Crystal, Space group, Theory, Remark, Seebeck coefficient S of the undoped material at 300 K [μV/K], Seebeck coefficient S of the undoped material at 600 K [μV/K], Seebeck coefficient S of the undoped material at 900 K [μV/K]
ZrSnTe4, Cmc21, r2SCAN + SOC, "The undoped crystal's own electrons and holes change the coefficient by 10 μV/K or more up to 10¹⁹ per cm³ at 600 K and up to 10²⁰ at 900 K, and the second set's often at heavier doping and lower temperature too. Those values hang on the gap, and on giving electrons and holes the same relaxation time. r2SCAN usually makes a gap too narrow. HSE06 gives these bands a gap of 0.50 eV", 37, 15, 24